Computed values

crystal, symmetry, system, theory, theoretical E_g [eV]
PdCrS2, "P63/mmc, no. 194", -, DFT (r2SCAN), 0.0
MgCdZnO3, "P21, no. 4", -, DFT (r2SCAN), 1.6
Ag3As11, Cm, +2% biaxial strain in the (001) plane, optB88-vdW, 0.4
Zr2MoGe2, "P4/mbm, no. 127", +3% biaxial strain in the (100) plane, WC, 0.0
La3VSi6O18, "P1, no. 1", -, hybrid DFT (HSE06), 3.5
La6In2GaGe, "F222, no. 22", -, DFT (PBEsol), 0.0
Cr2Se2S, P-1, -, hybrid DFT (HSE06), 0.7
NaI2, C2/m, -, hybrid DFT (HSE06), 2.8
LiMgIrO4, Imma, -, hybrid DFT (HSE06), 1.9
Ti3V2Mn3, "R3m, no. 160", -, DFT (r2SCAN), 0.0
Sc2MgGeO5, "P3m1, no. 156", -, rev-vdW-DF2, 2.2
SrMg5Bi4, "P-3m1, no. 164", -, B3PW91, 1.0